Na6UO6 (sodium uranium oxide) (R-3, no. 148); r²SCAN; cell volume V (hexagonal axes): 546.0 Å³; number of formula units Z: 3
Ir-Co-Al compound IrCoAl2 (Fm-3m, no. 225); HSE06; cell volume V: 198.0 Å³; number of atoms in the cell: 16